Computed values

* ytterbium orthoaluminate (YbAlO₃) (Pnma), 300 K: DFT-r2SCAN cubic forces at classical thermal displacements percent of harmonic 12, four phonon percent of heat carrying phonons scattering 5, tunnelling percent of conductivity 5
* ordered ZnSnSb₁.₅As₀.₅ (C2), 300 K: r2SCAN+rVV10 cubic forces at classical thermal displacements percent of harmonic 19, four phonon percent of heat carrying phonons scattering 12, tunnelling percent of conductivity 1
* Cu2InAlTe4 (I-42m), at 300 K: r2SCAN+rVV10 cubic forces at classical thermal displacements percent of harmonic 21, four phonon percent of heat carrying phonons scattering 17, tunnelling percent of conductivity 1
* cesium protactinium oxide Cs₄Pa₃O₁₀ (I4/mmm), 600 K: DFT-r2SCAN cubic forces at classical thermal displacements percent of harmonic 29, four phonon percent of heat carrying phonons scattering 13, tunnelling percent of conductivity 20
* strontium indium arsenide SrIn₂As₂ (P6₃/mmc), 300 K: r2SCAN+rVV10 cubic forces at classical thermal displacements percent of harmonic 19, four phonon percent of heat carrying phonons scattering 7, tunnelling percent of conductivity 2
* BaZn(SeO₄)₂ (R-3), 600 K: DFT-r2SCAN cubic forces at classical thermal displacements percent of harmonic 22, four phonon percent of heat carrying phonons scattering 18, tunnelling percent of conductivity 36
* silver nickel iridium fluoride AgNiIrF₆ (P-31c), 300 K: r2SCAN+U cubic forces at classical thermal displacements percent of harmonic 20, four phonon percent of heat carrying phonons scattering 14, tunnelling percent of conductivity 13
* iron tantalum telluride Fe₂TaTe₃ (P2₁/m), 300 K: r2SCAN+rVV10 cubic forces at classical thermal displacements percent of harmonic 19, four phonon percent of heat carrying phonons scattering 5, tunnelling percent of conductivity 3
* BaAu2(SO4)4 (C2/m), at 600 K: DFT-r2SCAN cubic forces at classical thermal displacements percent of harmonic 18
* thorium triselenide (ThSe₃) (P2₁/m), 300 K: r2SCAN+rVV10 cubic forces at classical thermal displacements percent of harmonic 19, four phonon percent of heat carrying phonons scattering 20, tunnelling percent of conductivity 2
* strontium titanium nitride SrTiN₂ (P4/nmm), 300 K: DFT-r2SCAN cubic forces at classical thermal displacements percent of harmonic 13, four phonon percent of heat carrying phonons scattering 7, tunnelling percent of conductivity 2
* BaY2Si2O7F2 (P-1), at 300 K: DFT-r2SCAN cubic forces at classical thermal displacements percent of harmonic 14, four phonon percent of heat carrying phonons scattering 7, tunnelling percent of conductivity 13
* α-Na3PO4 (P-421c), at 300 K: DFT-r2SCAN cubic forces at classical thermal displacements percent of harmonic 16, tunnelling percent of conductivity 68
* KNaTe (Pnma), at 300 K: r2SCAN+rVV10 cubic forces at classical thermal displacements percent of harmonic 26, four phonon percent of heat carrying phonons scattering 11, tunnelling percent of conductivity 7
* Y4CoCr3O12 (P-1), at 300 K: r2SCAN+U cubic forces at classical thermal displacements percent of harmonic 14, four phonon percent of heat carrying phonons scattering 5, tunnelling percent of conductivity 4
* strontium scandium ruthenium oxide SrScRuO₆ (P312), 300 K: DFT-r2SCAN cubic forces at classical thermal displacements percent of harmonic 18, four phonon percent of heat carrying phonons scattering 10, tunnelling percent of conductivity 12
* maricite-type sodium iron phosphate, 600 K: r2SCAN+U cubic forces at classical thermal displacements percent of harmonic 20, four phonon percent of heat carrying phonons scattering 18, tunnelling percent of conductivity 33
* manganese tetraboride (MnB₄) (Pnnm), 300 K: DFT-r2SCAN cubic forces at classical thermal displacements percent of harmonic 13, four phonon percent of heat carrying phonons scattering 4, tunnelling percent of conductivity 0.00
* magnesium nickel tantalum oxide Mg₂Ni₂Ta₂O₉ (P-3c1), 600 K: r2SCAN+U cubic forces at classical thermal displacements percent of harmonic 22, four phonon percent of heat carrying phonons scattering 8, tunnelling percent of conductivity 17
* ordered W₀.₇₅Mo₀.₂₅Te₁.₅Se₀.₅ (P-6m2), 600 K: r2SCAN+rVV10 cubic forces at classical thermal displacements percent of harmonic 19, four phonon percent of heat carrying phonons scattering 6, tunnelling percent of conductivity 1
* Ni2Ge (Pnma), at 300 K: DFT-r2SCAN cubic forces at classical thermal displacements percent of harmonic 21, four phonon percent of heat carrying phonons scattering 11, tunnelling percent of conductivity 15
* tetragonal YLF, 300 K: DFT-r2SCAN cubic forces at classical thermal displacements percent of harmonic 18, four phonon percent of heat carrying phonons scattering 7, tunnelling percent of conductivity 9
* magnesium hydroxyphosphate (Mg₂(PO₄)(OH)) (Pnma), 300 K: DFT-r2SCAN cubic forces at classical thermal displacements percent of harmonic 14
* YPS4 (P-1), at 300 K: r2SCAN+rVV10 cubic forces at classical thermal displacements percent of harmonic 16, four phonon percent of heat carrying phonons scattering 7, tunnelling percent of conductivity 5